F2O6ScSe2Y in Pm was studied in SevenNet-0 (machine-learned potential) (remark: doubtful: the cell is unstable against strain in DFT), where its arithmetic mean of the Voigt and Reuss shear moduli equals 22.77 GPa, its VRH-averaged elastic modulus E equals 60.97 GPa, its Poisson's ratio (Voigt–Reuss–Hill average) equals 0.339, its longitudinal wave speed cL in a polycrystal equals 5.034 km/s, its polycrystalline shear wave velocity equals 2.484 km/s and its Debye temperature (elastic) equals 329.7 K.
Within PET-OMat-S (machine-learned potential), ScAgAl in Amm2 is found to have an arithmetic mean of the Voigt and Reuss shear moduli of 43.72 GPa, a VRH-averaged elastic modulus E of 111.1 GPa, a highest zone-center phonon frequency of the computed cell of 286.2 1/cm, a Poisson's ratio (Voigt–Reuss–Hill average) of 0.271, a longitudinal wave speed cL in a polycrystal of 5.160 km/s and a polycrystalline shear wave velocity of 2.892 km/s.
Mg2YTaO6 in R3 was studied in DFT-r2SCAN, where its arithmetic mean of the Voigt and Reuss shear moduli equals 82.27 GPa, its VRH-averaged elastic modulus E equals 208.9 GPa, its elastic constant C11 equals 283.3 GPa, its elastic constant C12 equals 119.8 GPa and its elastic constant C13 equals 83.76 GPa.
CoGeNi2 in P4/mmm was studied in r2SCAN+rVV10 (remark: doubtful), where its arithmetic mean of the Voigt and Reuss shear moduli equals 84.85 GPa, its VRH-averaged elastic modulus E equals 223.0 GPa, its elastic constant C11 equals 280.4 GPa, its elastic constant C12 equals 156.3 GPa, its elastic constant C13 equals 158.2 GPa and its elastic constant C33 equals 293.7 GPa.
MgCd3SeTe2S in Pm was studied in DFT (LDA), where its arithmetic mean of the Voigt and Reuss shear moduli equals 15.40 GPa, its VRH-averaged elastic modulus E equals 41.91 GPa, its highest zone-center phonon frequency of the computed cell equals 343.7 1/cm, its ΔH_mix relative to MgCd3SeTe3 (Amm2) and MgCd3SeS3 (Amm2) equals 29.15 meV/atom, its Poisson's ratio (Voigt–Reuss–Hill average) equals 0.361 and its longitudinal wave speed cL in a polycrystal equals 3.664 km/s.
CoRh7 in I4/mmm was studied in MACE-MPA-0 (machine-learned potential), where its arithmetic mean of the Voigt and Reuss shear moduli equals 146.6 GPa, its VRH-averaged elastic modulus E equals 373.5 GPa, its Poisson's ratio (Voigt–Reuss–Hill average) equals 0.274, its longitudinal wave speed cL in a polycrystal equals 6.373 km/s, its polycrystalline shear wave velocity equals 3.553 km/s and its Debye temperature (elastic) equals 489.5 K.
Within SevenNet-0 (machine-learned potential), BaNi2Sn2Sr in Cm (1/1 SL) is found to have an arithmetic mean of the Voigt and Reuss shear moduli of 15.54 GPa, a VRH-averaged elastic modulus E of 40.30 GPa, a highest zone-center phonon frequency of the computed cell of 193.5 1/cm, a Poisson's ratio (Voigt–Reuss–Hill average) of 0.297, a longitudinal wave speed cL in a polycrystal of 2.998 km/s and a polycrystalline shear wave velocity of 1.611 km/s.
CrN3VZr in P3m1 was studied in PET-OMat-S (machine-learned potential), where its arithmetic mean of the Voigt and Reuss shear moduli equals 119.6 GPa, its VRH-averaged elastic modulus E equals 304.9 GPa, its elastic constant C11 equals 384.3 GPa, its elastic constant C12 equals 119.7 GPa, its elastic constant C13 equals 172.9 GPa and its elastic constant C33 equals 325.5 GPa.
Ti3W2V in P4/mmm was studied in SevenNet-0 (machine-learned potential) (remark: not the ground state), where its arithmetic mean of the Voigt and Reuss shear moduli equals 28.50 GPa, its VRH-averaged elastic modulus E equals 81.08 GPa, its elastic constant C11 equals 230.1 GPa, its elastic constant C12 equals 154.2 GPa, its elastic constant C13 equals 143.2 GPa and its elastic constant C33 equals 224.9 GPa.
Be2Cd2MgTe5 in I-4m2 was studied in PET-MAD-S 1.6 (machine-learned potential), where its arithmetic mean of the Voigt and Reuss shear moduli equals 20.47 GPa, its VRH-averaged elastic modulus E equals 53.19 GPa, its elastic constant C11 equals 76.15 GPa, its elastic constant C12 equals 18.91 GPa, its elastic constant C13 equals 34.92 GPa and its elastic constant C33 equals 68.18 GPa.
FeRu3 in Pmm2 was studied in MACE-MPA-0 (machine-learned potential), where its arithmetic mean of the Voigt and Reuss shear moduli equals 151.8 GPa, its VRH-averaged elastic modulus E equals 378.3 GPa, its Poisson's ratio (Voigt–Reuss–Hill average) equals 0.246, its longitudinal wave speed cL in a polycrystal equals 6.334 km/s, its polycrystalline shear wave velocity equals 3.677 km/s and its Debye temperature (elastic) equals 513.1 K.
S2SnSr in Pmn2_1 was studied in DFT-PBEsol, where its arithmetic mean of the Voigt and Reuss shear moduli equals 27.11 GPa, its VRH-averaged elastic modulus E equals 68.79 GPa, its Poisson's ratio (Voigt–Reuss–Hill average) equals 0.269, its longitudinal wave speed cL in a polycrystal equals 4.409 km/s and its polycrystalline shear wave velocity equals 2.479 km/s.